{"formula": "Ba7Ga10", "sg": "R-3m", "xc": "r2SCAN meta-GGA", "conventional cell volume (hexagonal axes, Z = 3) [Å³]": 1482, "volume per atom [Å³]": 29.05}
{"formula": "Li₂BaO₂", "sg": "Pnma", "xc": "r2SCAN meta-GGA", "conventional cell volume (Z = 4) [Å³]": 250.4}